Calculated properties

r2SCAN predicts that a (211)-oriented surface of InCa (space group No. 221) has a surface energy of 0.74 J/m².

Experiment gives Si3N4 (phase not stated) a mean surface energy of 1.8 J/m² (clean powder). PET-MAD-S 1.6 (machine-learned potential) gives a (0001)-oriented surface of β-trisilicon tetranitride (film thickness 7.3 Å) a surface energy of 3.00 J/m².

vdW-DF-C09 gives a (001)-oriented surface of MnP-type nickel monosilicide (space group No. 62) (film thickness 8.4 Å) (remark: doubtful: it includes the strain energy of another functional's geometry) a surface energy of 2.43 J/m².

r2SCAN gives a (010)-oriented surface of ordered Ga$_{0.5}$Al$_{1.5}$O$_3$ (space group No. 8) a surface energy of 2.15 J/m².

r2SCAN gives a (0001)-oriented surface of Hf$_4$CS (space group No. 194) (another termination) a surface energy of 2.13 J/m².

PBE predicts that a (110)-oriented surface of CsCl-type ruthenium monoaluminide (film thickness 6.3 Å) (remark: doubtful: it includes the strain energy of another functional's geometry) has a surface energy of 2.24 J/m².

MACE-MPA-0 (machine-learned potential) gives a (100)-oriented surface of AlGa$_2$Li$_3$O$_6$ (space group No. 12) (film thickness 12.9 Å) a surface energy of 1.47 J/m².

revPBE+D3 predicts that a (100)-oriented surface of Cd$_2$HgSeTe$_2$ (space group No. 119) (film thickness 4.6 Å) (remark: doubtful: it includes the strain energy of another functional's geometry) has a surface energy of 0.28 J/m².

r2SCAN gives the (110) surface of Pd3P (space group Pnma) a surface energy of 1.27 J/m².

r2SCAN+rVV10 gives a (112)-oriented surface of alpha-cadmium(II) chromate (without spin polarization) a surface energy of 0.59 J/m².

r2SCAN+rVV10 predicts that the (310) surface of BaGa2SiTe6 (space group I222) has a surface energy of 0.31 J/m².

r2SCAN gives a (11$\bar{2}$0)-oriented surface of Ce$_2$PON (space group No. 156) a surface energy of 1.19 J/m².

r2SCAN gives a (111)-oriented surface of cuprite dicopper oxide (film thickness 7.3 Å) a surface energy of 0.99 J/m².

r2SCAN+rVV10 gives a (211)-oriented surface of PdReHf$_2$ (space group No. 225) a surface energy of 2.74 J/m².

PBE gives the (100) surface of Si2CN4 (space group Aea2) (5.5 Å film) a surface energy of 1.23 J/m².

PBE predicts that a (011)-oriented surface of AuCa$_3$ (space group No. 62) has a surface energy of 0.57 J/m².

r2SCAN+rVV10 predicts that a (101)-oriented surface of α-pentatantalum trisilicide has a surface energy of 3.11 J/m².

r2SCAN gives the (001) surface of PbOF (space group P-4m2) a surface energy of 0.12 J/m².

r2SCAN predicts that a (0001)-oriented surface of Sn$_2$IrOsNb$_2$ (space group No. 160) has a surface energy of 1.80 J/m².

r2SCAN+D3(BJ) predicts that the (100) surface of Cd2ZnS2Se (space group I-4m2) (8.1 Å film) (remark: doubtful: it includes the strain energy of another functional's geometry) has a surface energy of 0.55 J/m².

r2SCAN gives the (10-10) surface of Ta2ZrN3 (space group P-62m) (18.3 Å film) a surface energy of 3.03 J/m².

WC gives a (10$\bar{1}$0)-oriented surface of Sn$_2$CuAu (space group No. 164) (film thickness 14.9 Å) (remark: doubtful: it includes the strain energy of another functional's geometry) a surface energy of 0.77 J/m².

PBEsol predicts that a (11$\bar{2}$0)-oriented surface of ordered Mg$_{0.5}$Zn$_{0.5}$S$_{0.5}$Se$_{0.5}$ (space group No. 160) (film thickness 4.0 Å) has a surface energy of 0.40 J/m².

r2SCAN+rVV10 predicts that a (110)-oriented surface of Tc$_2$MoHf (space group No. 225) has a surface energy of 3.14 J/m².

r2SCAN gives a (11$\bar{2}$0)-oriented surface of V$_2$CSi (space group No. 166) (film thickness 8.6 Å) a surface energy of 2.31 J/m².

PBE gives a (103)-oriented surface of Ga$_4$Ba (space group No. 139) a surface energy of 0.67 J/m².

r2SCAN+rVV10 gives a (001)-oriented surface of barium imide (space group No. 129) a surface energy of 0.18 J/m².

r2SCAN predicts that a (12$\bar{3}$1)-oriented surface of Pt$_9$Sc$_5$Si$_7$ (space group No. 174) has a surface energy of 1.71 J/m².

PBE predicts that a (0001)-oriented surface of Ru$_3$CoYLa (space group No. 164) (alternative slab cut, spin polarization off) has a surface energy of 1.07 J/m².

r2SCAN+rVV10 predicts that a (10$\bar{1}$0)-oriented surface of Ba$_2$Sb (space group No. 194) has a surface energy of 0.50 J/m².

revPBE+D3 predicts that a (110)-oriented surface of zinc-blende cadmium(II) telluride (space group No. 216) (film thickness 9.1 Å) (remark: doubtful: it includes the strain energy of another functional's geometry) has a surface energy of 0.40 J/m².

r2SCAN predicts that a (211)-oriented surface of β-magnesium dihydride (space group No. 205) has a surface energy of 0.59 J/m².